Formula & Space group & Theory & Remark & Result \\
\hline
Cr$_{3}$Zn & No. 65 & r²SCAN & - & unit-cell volume 94.70 Å³; number of atoms in the cell 8; volume per atom 11.84 Å³ \\
AuNb$_3$N & Pm-3m & GGA-PBEsol & - & unit-cell volume 74.69 Å³; number of formula units Z 1 \\
silver tetrachloroaurate (AgAuCl$_{4}$) & No. 15 & PET-OMAD-S+D3(BJ) (machine-learned potential) & - & unit-cell volume (24 atoms) 532.7 Å³ \\
MnCoPt$_{3}$Ni$_{3}$ & No. 115 & PET-OMat-S (machine-learned potential) & - & unit-cell volume (Z = 1) 104.8 Å³ \\
MgIn2Se4 & I-42m & HSE06 & - & unit-cell volume (14 atoms) 404.5 Å³ \\
Ba$_{2}$CePtO$_{6}$ & No. 225 & r²SCAN & - & unit-cell volume (40 atoms) 600.4 Å³; volume per atom 15.01 Å³ \\
CdPb$_{4}$S$_{4}$Se & No. 160 & PET-OMAD-S (machine-learned potential) & - & unit-cell volume (hexagonal axes) 748.9 Å³; number of atoms in the cell 30; volume per atom 24.96 Å³ \\
AlNb$_{3}$O$_{6}$ & No. 182 & r²SCAN & - & unit-cell volume (Z = 2) 219.2 Å³ \\
TiCuB & No. 164 & MACE-MPA-0 (machine-learned potential) & - & unit-cell volume 69.10 Å³; number of formula units Z 2; volume per atom 11.52 Å³ \\
pseudobrookite magnesium dititanate & - & rigid-ion Morse (force field) & - & unit-cell volume (Z = 4) 372.8 Å³ \\
MgZnS$_{2}$ & No. 160 & LDA & - & unit-cell volume (hexagonal axes) 241.1 Å³; number of formula units Z 3 \\
Hf$_{2}$Sn & No. 139 & r²SCAN & - & unit-cell volume (Z = 2) 129.5 Å³ \\
triclinic cobalt(II) metavanadate & - & r²SCAN+U & - & unit-cell volume (Z = 3) 298.6 Å³ \\
β′-AgZn & Pm-3m & PET-OMat-S (machine-learned potential) & - & unit-cell volume 32.29 Å³; number of formula units Z 1 \\
MoWSe6 & P4mm & GGA-PBEsol & - & unit-cell volume (8 atoms) 263.8 Å³ \\
CrMn$_{2}$Se$_{3}$ & No. 71 & GGA-PBEsol & - & unit-cell volume 216.7 Å³; number of atoms in the cell 12 \\
Hf$_{5}$Mn$_{4}$Cu & No. 123 & MACE-MPA-0 (machine-learned potential) & - & unit-cell volume (10 atoms) 161.5 Å³; volume per atom 16.15 Å³ \\
Ti3AlN & Pm-3m & SevenNet-l3i5 (machine-learned potential) & - & unit-cell volume 70.43 Å³; number of formula units Z 1; volume per atom 14.09 Å³ \\
Mg$_{4}$ZnCdSe$_{6}$ & No. 5 & MACE-MPA-0 (machine-learned potential) & - & unit-cell volume 507.1 Å³; number of formula units Z 2 \\
BaRhIrSi$_{2}$ & No. 119 & LDA & - & unit-cell volume (Z = 2) 192.7 Å³ \\
Hf2Ti2CN2 & Imm2 & MACE-MPA-0 (machine-learned potential) & - & unit-cell volume 173.4 Å³; number of atoms in the cell 14 \\
Mg$_{3}$Te$_{2}$Se & No. 36 & r²SCAN+rVV10 & - & unit-cell volume 737.0 Å³; number of atoms in the cell 24; volume per atom 30.71 Å³ \\
Ag2SnHfO4 & Cm & rev-vdW-DF2 & - & unit-cell volume (16 atoms) 212.6 Å³; volume per atom 13.28 Å³ \\
RbLiAuBr$_{4}$ & No. 47 & LDA & - & unit-cell volume (Z = 1) 197.1 Å³ \\
Al$_{3}$VO$_{6}$ & No. 146 & r²SCAN+U & - & unit-cell volume (hexagonal axes) 267.9 Å³; number of atoms in the cell 30 \\
Cd$_{6}$S$_{2}$Te$_{3}$Se & No. 8 & HSE06 & - & unit-cell volume 739.2 Å³; number of atoms in the cell 24 \\
TiNiAl$_{4}$ & No. 2 & r²SCAN & - & unit-cell volume (Z = 4) 362.6 Å³; volume per atom 15.11 Å³ \\
Nb$_{2}$CoInS$_{2}$ & No. 6 & SevenNet-0 (machine-learned potential) & - & unit-cell volume 99.74 Å³; number of formula units Z 1 \\
Cr$_{3}$Fe & No. 223 & OFR2 & doubtful & unit-cell volume 86.43 Å³; number of atoms in the cell 8; volume per atom 10.80 Å³ \\
BeB$_{2}$N$_{2}$ & No. 156 & r²SCAN & - & unit-cell volume (Z = 1) 32.35 Å³; volume per atom 6.470 Å³ \\
WHfSiGe$_{3}$ & No. 5 & r²SCAN & - & unit-cell volume (Z = 2) 192.4 Å³ \\
LaFe2Ge2 & I4/mmm & GGA-PBE & - & unit-cell volume 174.7 Å³; number of formula units Z 2 \\